Simulation summary

| Compound | Symmetry | Theory | Result |
|---|---|---|---|
| Cs₂MgSn | No. 63 | DFT (r2SCAN) | volume of the unit cell 769.0 Å³; number of atoms in the cell 16 |
| N₄VZr₃ | No. 65 | DFT (PBE) | unit cell volume 183.5 Å³; number of formula units Z 2 |